Calculated properties

TiFeSe2F2 (Pm, No. 6) was studied in rev-vdW-DF2, where its ⟨dNN⟩ (Ti site, 3-fold coordination) equals 1.996 Å.